| Compound | Symmetry | System | Method | Result | measured |
|---|---|---|---|---|---|
| (100)-oriented ordered Si1.5Ge0.5C surface | Imm2, no. 44 | 6.2 Å film | DFT (PBEsol) | specific surface energy 1.62 J m⁻² | - |
| TiSnS4 | P2/m, no. 10 | two-dimensional structure, 2 layers | DFT (LDA) | cleavage energy 0.30 J m⁻² | - |
| TiFeP | Pnma, no. 62 | - | r²SCAN+rVV10 | cell volume per atom 12.1 Å^3/atom | - |
| graphite (C) | P63/mmc, no. 194 | +1% biaxial strain in the (0001) plane, other dimensions held | HSE03 | calculated E_gap 0.00 eV | unstrained C (graphite, P63/mmc): band gap = 0.0 eV (0 K) |
| ordered Mg0.5Zn0.5Se | R3m, no. 160 | - | DFT (PBEsol) | formation enthalpy -0.92 eV per atom | - |
| Ti3B2C2 | R-3m | - | DFT (r2SCAN) | net magnetic moment μ 0.00 Bohr magnetons per atom | - |
| HgIBr | I212121, no. 24 | - | r²SCAN+rVV10 | density ρ 6.16 g cm⁻³; decomposition energy (negative if stable) 28 meV atom⁻¹; E_coh per atom 1.64 eV per atom | - |
| Fe2O2(CO3) | Cc | - | DFT (PBE) | density ρ 3.65 g cm⁻³; decomposition energy (negative if stable) 52 meV atom⁻¹; E_coh per atom 5.42 eV per atom | - |
| CsRbSn2I6 | Fm-3m, no. 225 | temperature: 300 | PET-OMAD, anharmonic (SCPH), at 300 K, on a structure that the potential relaxed and DFT didn't | MLIP-based SCPH volume V at T = 300 K 47.07 Å^3/atom | - |
| NaAlF4 | Pnma, no. 62 | - | DFT (r2SCAN) | net magnetic moment μ 0.00 Bohr magnetons per atom | - |
| GaBP2 | P-4m2, no. 115 | -1% biaxial strain in the (001) plane | DFT (PBEsol) | Voigt–Reuss–Hill shear modulus 83.04 GPa; modulus of elasticity (Hill average) 203.7 GPa; stiffness matrix element C11 243.4 GPa; stiffness matrix element C12 41.16 GPa; stiffness matrix element C13 77.33 GPa; stiffness matrix element C33 241.2 GPa | - |
| Pb2MgF6 | Aea2, no. 41 | - | DFT (r2SCAN) | net magnetic moment μ 0.00 Bohr magnetons per atom | - |
| YScInN3 | I4mm, no. 107 | - | DFT (r2SCAN) | hole effective mass m_h* harmonically averaged over directions 0.407 m_0 | - |
| Ni2CoTeO6 | R3 | - | hybrid DFT (HSE06) | Heyd–Scuseria–Ernzerhof (HSE06) energy gap E_g 2.66 eV | - |
| ScInSe2 | R-3m, no. 166 | - | r²SCAN+rVV10 | density ρ 5.27 g cm⁻³; decomposition energy (negative if stable) 36 meV atom⁻¹; E_coh per atom 4.43 eV per atom | - |
| B1 KCl | - | - | hybrid DFT (HSE06) | calculated smallest direct band-gap energy E_g,dir 6.41 eV; density ρ 1.94 g cm⁻³ | band gap = 8.4 eV (direct), density = 1.98 g/cm³ (specific gravity) |